Formula  Symmetry  Theory  Result  experiment
Ca2MgAg5  I4/mmm, No. 139  r2SCAN meta-GGA  formation energy relative to the convex hull 79 meV/atom; cohesive energy 2.71 eV/atom; density of states at the Fermi energy 0.34 per eV per atom; unenhanced Sommerfeld coefficient γ 6.40 mJ/(mol K²); density 6.31 g/cc  -
Al7BN8  Cm  r2SCAN meta-GGA  300 K volume 9.91 Å3/atom; density ρ at T = 300 K 3.26 g/cc; static-lattice bulk modulus 221 GPa; B(0 K) 215 GPa; B(300 K) 214 GPa; heat capacity C_p at 300 K 237 J/(mol K)  -
Ir3PtAl4  P4/mmm, No. 123  r2SCAN meta-GGA  formation energy relative to the convex hull 37 meV/atom; cohesive energy 6.20 eV/atom; density of states at the Fermi energy 0.17 per eV per atom; unenhanced Sommerfeld coefficient γ 3.28 mJ/(mol K²); density 13.31 g/cc; SOC-corrected formation energy -0.987 eV/atom  -
La8P3OS4  R-3m, No. 166  r²SCAN+rVV10  formation energy relative to the convex hull 65 meV/atom; cohesive energy 6.01 eV/atom; density of states at the Fermi energy 0.37 per eV per atom; unenhanced Sommerfeld coefficient γ 14.1 mJ/(mol K²); density 5.57 g/cc  -
SrMg4Si3  P4/mmm, No. 123  r2SCAN meta-GGA  formation energy relative to the convex hull 0.0 meV/atom; cohesive energy 3.15 eV/atom; density of states at the Fermi energy 0.11 per eV per atom; unenhanced Sommerfeld coefficient γ 2.08 mJ/(mol K²); density 2.54 g/cc  -
NaBr·2H2O  P21/c, No. 14  r²SCAN+rVV10  lattice vibrational entropy at 50 K 21.6 J/(mol K); lattice vibrational entropy at 100 K 57.6 J/(mol K); lattice vibrational entropy at 200 K 118.4 J/(mol K); lattice vibrational entropy at 298 K 164.8 J/(mol K); lattice vibrational entropy at 600 K 260.8 J/(mol K); lattice vibrational entropy at 1000 K 340.0 J/(mol K)  standard entropy 176 J/(mol K) for NaBr(H2O)2 (monoclinic, 298 K)
K2Sc2NpS6  C2/m  r²SCAN+rVV10  constant-volume heat capacity at 50 K 62 J/(mol K); constant-volume heat capacity at 100 K 152 J/(mol K); constant-volume heat capacity at 200 K 230 J/(mol K); constant-volume heat capacity at 298 K 253 J/(mol K); constant-volume heat capacity at 600 K 268 J/(mol K); constant-volume heat capacity at 1000 K 273 J/(mol K)  -
Li8NbO6  P-1, No. 2  r2SCAN meta-GGA  lattice vibrational entropy at 50 K 4 J/(mol K); lattice vibrational entropy at 100 K 32 J/(mol K); lattice vibrational entropy at 200 K 123 J/(mol K); lattice vibrational entropy at 298 K 216 J/(mol K); lattice vibrational entropy at 600 K 434 J/(mol K); lattice vibrational entropy at 1000 K 614 J/(mol K)  -